Simulation summary

crystal & symmetry & theory & theoretical smallest direct gap [eV] & theoretical E$_{gap}$ with SO coupling [eV] & theoretical spin-orbit-corrected direct band-gap energy [eV] \\
\hline
TlNBr & P21/c & HSE06 & 3.80 & 3.48 & 3.53 \\